DFT results

F<sub>5</sub>HNa<sub>6</sub> [C2/m]
functional: r2SCAN
elastic tensor component C<sub>44</sub>: 36.6 GPa
elastic tensor component C<sub>55</sub>: 36.6 GPa
elastic tensor component C<sub>66</sub>: 32.3 GPa
elastic tensor component C<sub>15</sub>: -6.0 GPa
elastic tensor component C<sub>25</sub>: 6.2 GPa
elastic tensor component C<sub>35</sub>: 0.1 GPa

Rh<sub>2</sub>Sr<sub>3</sub>Zn [R-3c]
functional: r2SCAN
elastic tensor component C<sub>11</sub>: 68.0 GPa
elastic tensor component C<sub>12</sub>: 29.3 GPa
elastic tensor component C<sub>13</sub>: 29.4 GPa
elastic tensor component C<sub>33</sub>: 126 GPa
elastic tensor component C<sub>44</sub>: 16.3 GPa
elastic tensor component C<sub>14</sub>: 0.1 GPa

Sr2CaP2 [Ibam]
functional: r²SCAN+rVV10
elastic tensor component C<sub>11</sub>: 71.9 GPa
elastic tensor component C<sub>12</sub>: 40.2 GPa
elastic tensor component C<sub>13</sub>: 23.0 GPa
elastic tensor component C<sub>22</sub>: 88.4 GPa
elastic tensor component C<sub>23</sub>: 22.5 GPa
elastic tensor component C<sub>33</sub>: 59.0 GPa

NiY<sub>2</sub>Zn<sub>2</sub> [C2/m]
functional: r2SCAN
elastic tensor component C<sub>44</sub>: 45.7 GPa
elastic tensor component C<sub>55</sub>: 37.2 GPa
elastic tensor component C<sub>66</sub>: 6.9 GPa
elastic tensor component C<sub>15</sub>: -1.6 GPa
elastic tensor component C<sub>25</sub>: 7.9 GPa
elastic tensor component C<sub>35</sub>: -4.5 GPa

ordered PtSe<sub>0.5</sub>S<sub>1.5</sub> [C2/m]
functional: r²SCAN+rVV10
elastic tensor component C<sub>46</sub>: -23.7 GPa

AgGaLa [C2/m]
functional: r2SCAN
elastic tensor component C<sub>44</sub>: 27.4 GPa
elastic tensor component C<sub>55</sub>: 25.9 GPa
elastic tensor component C<sub>66</sub>: 35.9 GPa
elastic tensor component C<sub>15</sub>: 11.5 GPa
elastic tensor component C<sub>25</sub>: 6.3 GPa
elastic tensor component C<sub>35</sub>: 6.2 GPa

Ag<sub>4</sub>LaSn<sub>4</sub>Y<sub>2</sub> [Immm]
functional: r2SCAN
elastic tensor component C<sub>11</sub>: 127 GPa
elastic tensor component C<sub>12</sub>: 56.6 GPa
elastic tensor component C<sub>13</sub>: 47.6 GPa
elastic tensor component C<sub>22</sub>: 123 GPa
elastic tensor component C<sub>23</sub>: 50.9 GPa
elastic tensor component C<sub>33</sub>: 139 GPa

AuCa<sub>2</sub>Pt [Amm2]
functional: r2SCAN
elastic tensor component C<sub>44</sub>: 22.2 GPa
elastic tensor component C<sub>55</sub>: 34.6 GPa
elastic tensor component C<sub>66</sub>: 36.8 GPa

As<sub>2</sub>CoO<sub>4</sub> [P4<sub>2</sub>/m]
functional: r²SCAN+U
elastic tensor component C<sub>16</sub>: 0.2 GPa

La<sub>2</sub>S<sub>4</sub>Y<sub>3</sub> [C2/m]
functional: r2SCAN
elastic tensor component C<sub>11</sub>: 117 GPa
elastic tensor component C<sub>12</sub>: 58.2 GPa
elastic tensor component C<sub>13</sub>: 51.2 GPa
elastic tensor component C<sub>22</sub>: 123 GPa
elastic tensor component C<sub>23</sub>: 38.4 GPa
elastic tensor component C<sub>33</sub>: 141 GPa

Cu6TaNbTe8 [P-4m2]
functional: r²SCAN+rVV10
elastic tensor component C<sub>11</sub>: 71.8 GPa
elastic tensor component C<sub>12</sub>: 20.9 GPa
elastic tensor component C<sub>13</sub>: 21.9 GPa
elastic tensor component C<sub>33</sub>: 70.9 GPa
elastic tensor component C<sub>44</sub>: 25.5 GPa
elastic tensor component C<sub>66</sub>: 24.5 GPa

As<sub>2</sub>PtSr<sub>2</sub> [C2/m]
functional: r²SCAN+rVV10
elastic tensor component C<sub>46</sub>: -1.6 GPa